Computed values

## L12 La3In in Pm-3m
r2SCAN+rVV10 results
volume of the conventional unit cell (4 atoms): 128.0 Å³
volume per atom: 31.99 Å³

## Sn4S2SeTe in C2/m
r2SCAN results
volume of the conventional unit cell: 432.6 Å³
number of atoms in the cell: 16

## L12 TaRh3
r2SCAN results
volume of the conventional unit cell: 57.69 Å³
number of atoms in the cell: 4
volume per atom: 14.42 Å³

## skutterudite IrSb3
optB88-vdW results
volume of the conventional unit cell: 833.9 Å³
number of atoms in the cell: 32